With r2SCAN, we obtain for Sc3GaO [Cmcm] a Re εr at 633 nm wavelength of 3.1 and an optical dielectric constant (imaginary part, 633 nm) of 13.
Calculations on monoclinic La₂Pd₂Zn₃ [C2/m] with r2SCAN yield a Re εr at 633 nm wavelength of -4.5 and an optical dielectric constant (imaginary part, 633 nm) of 18.